Calculated properties

Compound  Space group  Functional  Elastic stiffness C44 [GPa]  Elastic stiffness C55 [GPa]  Elastic stiffness C66 [GPa]  Elastic stiffness C15 [GPa]  Elastic stiffness C25 [GPa]  Elastic stiffness C35 [GPa]
Cu3SnSe3S  Cm  DFT (r2SCAN)  35.4  35.3  14.3  0.0  0.6  0.4